Computed values

## beta-Zr (space group Im-3m)
PET-OMat-S (machine-learned potential) results
cell volume V: 45.58 Å³
number of atoms in the cell: 2

## hafnium gallium oxide (Hf2GaO) (space group R3m, #160)
vdW-DF3-opt1 results
volume of the conventional unit cell (hexagonal axes): 180.8 Å³
number of formula units Z: 3

## PbCr2O6 (space group P-31m)
SOGGA results
unit cell volume: 107.4 Å³
number of formula units Z: 1

## Cu2Sc4AsPSe4 (space group C222, #21)
PET-OMAD-S (machine-learned potential) results
unit cell volume (24 atoms): 585.8 Å³

## In5P3S3 (space group Pmm2)
DFT-r2SCAN results
conventional cell volume: 294.4 Å³
number of atoms in the cell: 11
volume per atom: 26.76 Å³

## titanium iridium cobalt silicide (TiIrCoSi) (space group F-43m, #216)
DFT-PBEsol results
remark: not the ground state
volume of the unit cell: 205.3 Å³
number of formula units Z: 4

## yttrium palladium germanide (YPd2Ge2) (space group I4/mmm, #139)
PET-OMat-S (machine-learned potential) results
volume of the conventional unit cell: 185.7 Å³
number of formula units Z: 2
volume per atom: 18.57 Å³

## rubidium platinum selenide (RbPt2Se3) (space group R-3m, #166)
r²SCAN+rVV10 results
conventional cell volume (hexagonal axes): 944.3 Å³
number of formula units Z: 6

## rubidium barium tin iodide (Rb12BaSn5I12) (space group P3m1, #156)
DFT-r2SCAN results
conventional cell volume (Z = 2): 2826 Å³

## CuAgGeS3 (space group Cm)
DFT-r2SCAN results
unit-cell volume: 243.5 Å³
number of formula units Z: 2

## Ti3Ag (space group P63/mmc)
PET-OMAD-S (machine-learned potential) results
volume of the unit cell (8 atoms): 131.7 Å³

## Cd2Cu2SiGe (space group P-6m2)
PBEsol+U results
volume of the conventional unit cell: 101.4 Å³
number of formula units Z: 1
volume per atom: 16.90 Å³